DFT results

Ag4VO4Cl (I-4, tetragonal)
functional: r²SCAN+rVV10
magnetic moment: 0.0 Bohr magnetons per atom

AgBeP (P4/nmm)
functional: HSEsol
magnetic moment: 0.0 Bohr magnetons per atom

Li4PbO4 (Cmcm)
functional: r2SCAN
magnetic moment: 0.0 Bohr magnetons per atom

CsNaFeO3 (C2/c, monoclinic)
functional: r²SCAN+U
magnetic moment: 0.0 Bohr magnetons per atom

NaCu2S2 (C2/m, monoclinic)
functional: r²SCAN+rVV10
magnetic moment: 0.0 Bohr magnetons per atom

NiPdPt (Imm2, orthorhombic)
functional: PBE
magnetic moment: 0.5 Bohr magnetons per atom

RbMgPSe4 (I222)
functional: r²SCAN+rVV10
magnetic moment: 0.0 Bohr magnetons per atom

RbTlGeTe4 (I-4, tetragonal)
functional: r2SCAN
magnetic moment: 0.0 Bohr magnetons per atom